First-principles data

When YBiO3 (R3c) is calculated with DD-r2SCANH with spin-orbit coupling, the DD-r²SCANH E_g(min. direct) − E_g(fundamental) is 0.14 eV. When Sr3YS4 (Cmmm) is calculated with r2SCAN+rVV10, the second-order elastic constant C44 is 30.9 GPa, the second-order elastic constant C55 is 69.5 GPa and the second-order elastic constant C66 is 31.6 GPa. We ran r2SCAN+U on K2Co(SeO3)2 (C2/m) and found that its net spin moment is 0.00 μ_B/atom. When the CrGeTe3(0001) (R-3)/BaTe2(101) (I4/mcm) heterojunction is calculated with r2SCAN+rVV10 with HSE06 band edges, the valence band offset of the film with respect to the substrate is 0.00768 eV. We ran r2SCAN meta-GGA on Sc2Pt9Au (P4/mmm) and found that its real part of the dielectric function at 633 nm is 7.2 and its imaginary part of the dielectric constant at a wavelength of 633 nm is 31. We ran r2SCAN+rVV10 on Pm-3m LiTl(111) on P63/mmc Li3P(0001) and found that its shortest nearest-neighbor distance across the interface is 2.51 Å and its interface dipole is 0.84 eV. When C7H4CuN4O3 (P-1) is calculated with r2SCAN+rVV10 shifted to the HSE06 gap, the calculated optical absorption onset relative to E_g is 0.05 eV, the absorption threshold for vertical transitions at α = 10 μm⁻¹ is 5.06 eV, the direct absorption coefficient at 589 nm is 0.00 per μm and the ideal solar cell efficiency η (thickness L = 0.5 μm, direct absorption) is 8.8 %. When the Ba3Si4(100) surface (P42/mnm) (Si-terminated, with 3 Si, Ba and 4 Ba beneath) is calculated with r2SCAN meta-GGA, the calculated E_g(surface) is 0.00 eV. We ran DFT-LDA on ScAgSn2 (P4/mmm) (compare: mixture) and found that its calculated LDA band gap is 0.00 eV. When RbCuMnS2 (I-4m2) is calculated with r2SCAN meta-GGA, the mean combined spin moment of each Mn atom and the polarization it induces is 4.79 Bohr magnetons. We ran r2SCAN+rVV10 on BaY2Te4 (Pnma) and found that its F_vib(50 K) is 18 meV per atom, its F_vib(100 K) is 11 meV per atom, its F_vib(200 K) is -19 meV per atom, its F_vib(298 K) is -60 meV per atom, its F_vib(600 K) is -230 meV per atom and its F_vib(1000 K) is -515 meV per atom. We ran r2SCAN+rVV10 on HfTa2B2 (P4/mbm) (partner: Cu(111)) and found that its DFT (r2SCAN+rVV10) work of adhesion to the copper (111) surface is 3.48 J m⁻², its wetting ratio with the copper (111) surface calculated using r2SCAN with the rVV10 van der Waals correction is 0.94 and its r2SCAN+rVV10 interfacial energy with Cu(111) is 1.33 J m⁻². When Y on Si's site in amorphous Si2N2O (mean over sites) is calculated with HSE06 hybrid DFT (remark: this method failed its lab check in oxides; a learned potential made the glass), the (1-/0) acceptor level above the valence band is 0.91 eV and the (1-/0) acceptor level below the conduction band is 3.78 eV. Measurements on Cu2Zn3 (phase not stated) find a formation enthalpy of -16 kcal/mol (298 K). When Cu2Zn3 (Fdd2) is calculated with r2SCAN meta-GGA, the ΔE_f is -0.07 eV/atom. We ran B3PW91 on substitutional Ni on the Ir site in NaPbIrH6 (F-43m) (on 1 of 4 sublattice sites) (remark: doubtful: the run may have ended in a false, metastable or unconverged electronic or spin state) and found that its calculated width of the largest electronic gap close to E_F is 1.998 eV, its M_tot per cell is 0.250 Bohr magnetons and its largest local spin magnetic moment μ_spin is 0.121 Bohr magnetons. When C10H2I2O2S2 (C2/c) is calculated with HSE06+D3, the calculated band-gap energy is 1.69 eV. We ran r2SCAN meta-GGA on La3BeTiS7 (P63) and found that its density of states effective mass for electrons is 8.7 m_e, its effective density of states for electrons at T = 300 K is 6.4e+20 cm^-3, its energy difference from the first conduction band to the next with the same spin is 0.00 eV, its valence-band hole effective mass is 1.7 m_e, its DOS effective mass m*_DOS (holes) is 4.5 m_e and its effective valence band density of states (300 K) is 2.4e+20 cm^-3. When La3Pd4Al2 (C2/m) is calculated with r2SCAN meta-GGA, the unscreened Drude plasma frequency ħω_p is 3.20 eV, the minimum principal-axis bare plasma energy ħω_p,min is 2.57 eV, the lowest plasmon frequency is 11.90 eV, the plasmonic figure of merit −ε′/ε″ at 633 nm is 0.50, the solar absorptance α_s (opaque) is 40 % and the light transmittance τ_v of a 10 nm layer is 38 %. Measurements on Au (Fm-3m) find a plasma energy of 8.7 eV. We ran r2SCAN meta-GGA on dhcp Au and found that its unscreened plasma frequency is 9.0 eV, its Fermi-surface rms of the electron group velocity is 1.41 ×10⁶ m/s, its logarithmic moment ω_ln of the Eliashberg function is 8.4 meV, its coupling-weighted RMS phonon energy is 9.8 meV, its λ⟨(ħω)²⟩ is 22 meV² and its phonon energy at which the cumulative electron-phonon coupling λ(ω) reaches half its total is 8.6 meV. When Mn2Fe4Al3Sn3 (Imm2) is calculated with mBEEF, the DOS within ~0.4 eV of E_F is 0.493 states/eV per atom, the spin polarization around the Fermi energy is -42.51 % and the largest local spin magnetic moment μ_spin is 3.039 Bohr magnetons. We ran r2SCAN+rVV10 on NaLiMnTe2 (P3m1) and found that its sodium electric field gradient (V_zz) is 0.032 ×10²¹ V/m², its EFG asymmetry (Na) is 0.04, its Na quadrupolar coupling constant C_Q (absolute value) is 0.080 MHz, its highest ν_NQR(Na) is 0.040 MHz, its lithium electric field gradient (V_zz) is 0.069 ×10²¹ V/m² and its EFG asymmetry (Li) is 0.00. We ran RPA@r2SCAN on Ti2GaC (R3m) and found that its ΔE_f is -0.76 eV/atom. We ran r2SCAN meta-GGA on interstitial C in Fe2TiSi (Cm) and found that its binding energy of an extra carbon atom to the host lattice is -1.48 eV, its ΔV_rel(C_i) is 6.1 Å^3 and its net cell magnetic moment change ΔM for one added C atom is -0.70 Bohr magnetons. When MgSe (I-43m) is calculated with DFT (PBEsol), the median ħω of optical transitions is 6.111 eV. When a Cd-site vacancy in Cd4Te3Se (R3m) (3a site (0, 0, 0.49), most favorable growth conditions for the defect) is calculated with r2SCAN+rVV10 with HSE06 band edges, the defect formation energy of the +4 charge state for E_F at the valence band edge is 2.63 eV, the defect formation energy of the +3 charge state for E_F at the valence band edge is 2.08 eV, the defect formation energy of the +2 charge state for E_F at the valence band edge is 1.88 eV, the defect formation energy of the +1 charge state for E_F at the valence band edge is 2.09 eV, the defect formation energy of the 0 charge state for E_F at the valence band edge is 1.74 eV and the defect formation energy of the -1 charge state for E_F at the valence band edge is 2.06 eV. We ran DFT (PBEsol) on AgFeO2 (P63/mmc) (up-up-down-down magnetic structure) and found that its largest local spin magnetic moment μ_spin is 1.066 Bohr magnetons, its energy difference E − E(ferromagnetic start) is 9.357 meV per Fe atom and its DOS within ~0.4 eV of E_F is 0.682 states/eV per atom. When Sc8As3SeS4 (R-3m) is calculated with r2SCAN meta-GGA, the second-order elastic constant C11 is 172 GPa, the second-order elastic constant C12 is 47.7 GPa, the second-order elastic constant C13 is 65.2 GPa, the second-order elastic constant C33 is 161 GPa, the second-order elastic constant C44 is 79.0 GPa and the second-order elastic constant C14 is -21.4 GPa. When CeNiC2 (Amm2) is calculated with B3LYP, the net spin moment is 0.27 μ_B/atom. When LiNbO3-type ZnSnO3 (+3% axial strain in the [1-100] direction) is calculated with rigid-ion Morse (force field), the average volume per atom is 11.2 Å^3/atom. When Y2AgGe3 (Fmmm) is calculated with r2SCAN meta-GGA, the CIE L* is 78, the a* value is -3, the b* (CIELAB color) is 2 and the metric chroma C*_ab is 3. When Ru5Zn2B4 (Pbam) is calculated with r2SCAN meta-GGA, the ρλ along the worst axis is 26.3 ×10⁻¹⁶ Ω m². We ran rVV10 on Ti3MoS2Se6 (Pmm2) and found that its average volume per atom is 21.6 Å^3/atom.